Calculated properties

| Formula | Space group | Theory | Result |
|---|---|---|---|
| ZrNb3Ti2Ge4 | Amm2 | SevenNet-0 (machine-learned potential) | unit cell volume (20 atoms) 349.3 Å³; volume per atom 17.47 Å³ |
| RbLi2Mn2SiAs | #129 | r2SCAN | volume of the unit cell 272.3 Å³; number of atoms in the cell 14 |
| La3Sb2Se | #164 | PBEsol | conventional cell volume 188.7 Å³; number of formula units Z 1 |
| SrCN2 | Pnnm | r²SCANh | volume of the conventional unit cell (Z = 6) 403.2 Å³ |